[DFT-r2SCAN] Ag4Ca5Ge (P4/mmm, no. 123): spectral reflectance R(λ) at 450 nm = 49 %, spectral reflectance R(λ) at 550 nm = 59 %, spectral reflectance R(λ) at 633 nm = 66 %, spectral reflectance R(λ) at 650 nm = 68 %
[DFT-r2SCAN] Ba3Cu2Pd7 (R-3m, no. 166): spectral reflectance R(λ) at 450 nm = 53 %, spectral reflectance R(λ) at 550 nm = 52 %, spectral reflectance R(λ) at 633 nm = 54 %, spectral reflectance R(λ) at 650 nm = 54 %